DFT results

[r²SCAN+rVV10] Tl2TeO3 (Cm): cell volume V = 498.2 Å³, number of atoms in the cell = 24
[PBE] Co6ScAsP3 (P-6m2): cell volume V = 130.8 Å³, number of formula units Z = 1
[LDA] RhSeBr (P3m1): cell volume V (Z = 1) = 62.54 Å³, volume per atom = 20.85 Å³
[r2SCAN] VMn3S8 (P63mc): cell volume V (Z = 2) = 433.7 Å³
[LDA] zirconium dioxide (ZrO2) (P42/nmc): cell volume V (Z = 2) = 64.91 Å³
[AM05] Al2CaGe2 (P-3m1): cell volume V (5 atoms) = 106.3 Å³, volume per atom = 21.27 Å³
[HSE06+D3] ScClF2 (C2/m): cell volume V (48 atoms) = 826.1 Å³
[r2SCAN] SnCs2F4 (Fmm2): cell volume V = 705.0 Å³, number of formula units Z = 4, volume per atom = 25.18 Å³